Q: What does r2SCAN give for VFe4Al8 (I4/mmm)?
A: The net magnetic moment is 4.71 μB/formula unit.